Computed values

compound & space group & method & result \\
\hline
CaPd2Si & R-3m & r2SCAN & cell volume (hexagonal axes, 12 atoms) 232.6 Å³; volume per atom 19.38 Å³ \\
PdK2O2 & Immm, no. 71 & PBE & cell volume 168.9 Å³; number of formula units Z 2 \\
Sn3Si & P63mc & GFN1-xTB (tight binding) & cell volume 245.1 Å³; number of formula units Z 2 \\
CdMgS2 & Cm, no. 8 & r2SCAN & cell volume 383.5 Å³; number of formula units Z 4; volume per atom 23.97 Å³ \\